Calculated properties

| crystal | space group | functional | remark | result |
|---|---|---|---|---|
| Fe2PtNi9 | P4/mmm | WC | another spin order may be lower | magnetic moment 11.22 μB/formula unit |
| Eu2O2Se | P-3m1 | mBEEF | - | net moment 12.00 μB/formula unit |
| CoSb2 | Pa-3 | GGA-PBE | - | magnetic moment per formula unit 0.00 μB |
| Ta2Pd3Te5 | Pnma | rev-vdW-DF2 | - | total magnetic moment 0.00 μB/formula unit |
| rhombohedral NiIn2AlO6 | No. 146 | r²SCAN | another spin order may be lower | magnetic moment 1.0 μB/formula unit |
| rhombohedral Y3Co7Cu2 | No. 166 | r²SCAN | - | magnetic moment per formula unit 8.71 μB |
| monoclinic Cs2CoCrS4 | No. 5 | r2SCAN+rVV10 | - | total magnetic moment 0.00 μB per formula unit |
| rhombohedral Ca2SbI | No. 166 | r2SCAN+rVV10 | - | magnetic moment 0.00 μB/formula unit |
| Rb2AcPuTe4 | P2/m | r2SCAN+rVV10 | - | magnetic moment 0.00 μB per formula unit |
| tetragonal thorium nitride iodide | No. 129 | vdW-DF-cx | - | net magnetic moment 0.00 μB per formula unit |
| rhombohedral Hf2Mn3Co | No. 166 | GAM | - | magnetic moment per formula unit 5.88 μB |
| TiPN3 | Cmc21 | r²SCAN | - | net magnetic moment 0.00 μB per formula unit |